Calculated properties

In4As3P [P-43m], P 2p core level, reference: CoP, in space group 62
functional: r²SCAN
EB referred to the valence-band maximum (VBM): 127.79 eV
ΔBE: -1.71 eV
ΔBE (initial-state contribution): -1.92 eV
BE shift due to core-hole screening: 0.21 eV